Within r²SCAN, the YCuOSe(100) surface (P4/nmm, tetragonal) (9.6 Å thick layer) is found to have a surface ionization potential (IP) of 3.71 eV.
the InGaTe3(010) surface (Cc, monoclinic) (12.8 Å thick layer) was studied in PBEsol, where its surface ionization potential (IP) equals 5.20 eV.
Within r2SCAN+rVV10, the LiHgVO4(001) surface (P-42_1m, tetragonal) is found to have a surface ionization potential (IP) of 7.24 eV.
Within PBEsol, the ordered Sn0.2Ge0.4Si0.4(110) surface (C2/m, monoclinic) (8.0-Å-thick slab passivated with hydrogen) is found to have a surface ionization potential (IP) of 4.80 eV.
Within PBEsol, the AuTe2Cl(010) surface (Cm, monoclinic) (4.0 Å thick layer) is found to have a surface ionization potential (IP) of 5.41 eV.
the CuHg2GaS4(110) surface (I-4, tetragonal) (top layer half a plane of CuHg, then S, from the bulk band edges) was studied in r²SCAN, where its surface ionization potential (IP) equals 5.99 eV.
the Ba2CaPd3O6(010) surface (Fmmm, orthorhombic) (top layer half a plane of Ba, then Ba, from the bulk band edges) was studied in HSE06, where its surface ionization potential (IP) equals 2.63 eV.
The (010) surface of TlSr2Cl5 (P21/c) was studied in r2SCAN+rVV10, where its surface ionization potential (IP) equals 7.15 eV.
the beta-tin(II) sulfide(010) surface (Cmcm, orthorhombic) was studied in r2SCAN+rVV10, where its surface ionization potential (IP) equals 4.33 eV. In experiments on SnS (Pnma), the surface ionisation energy is 4.71 eV (single crystal, 300 K, XPS).
Within r²SCAN, the (110) surface of In2S3 (I41/amd) (ending in half a plane of In over In3S6, from the bulk band edges) is found to have a surface ionization potential (IP) of 6.46 eV.
Within r2SCAN+U+rVV10, the (001) surface plane of rubidium tetrachloromanganate(II) (I4/mmm, tetragonal) (top layer Cl, then Rb, from the bulk band edges) is found to have a surface ionization potential (IP) of 5.62 eV.
The (100) surface of CuNbO3 (P21/c) (ending in O over CuNbO, from the bulk band edges) was studied in r²SCAN, where its surface ionization potential (IP) equals 5.32 eV.